DFT results

According to r²SCAN, Y2ScAlO6 [P21/c] has a mean atomic volume of 11.2 A^3/atom.
According to GGA-PBEsol, ordered Ga0.5In0.5N [R-3m] has a mean atomic volume of 11.0 A^3/atom.